{"compound": "MoW₃", "space_group": "#40", "method": "r2SCAN", "electron-phonon coupling constant λ": 0.262, "electrons' mean free path at 300 K [nm]": 11.15}
{"compound": "W₅Mo₃", "space_group": "#5", "method": "r2SCAN", "electron-phonon coupling constant λ": 0.306, "electrons' mean free path at 300 K [nm]": 16.11}
{"compound": "HfNbC2", "space_group": "R-3m", "system": "+3% biaxial strain in the (11-20) plane", "method": "PBEsol", "electron-phonon coupling constant λ": 0.675, "electrons' mean free path at 300 K [nm]": 4.458}
{"compound": "SnPtMgLi", "space_group": "#216", "method": "r2SCAN", "electron-phonon coupling constant λ": 0.340, "electrons' mean free path at 300 K [nm]": 13.99}
{"compound": "AlRuTa", "space_group": "#63", "method": "r2SCAN", "electron-phonon coupling constant λ": 0.571, "electrons' mean free path at 300 K [nm]": 6.436}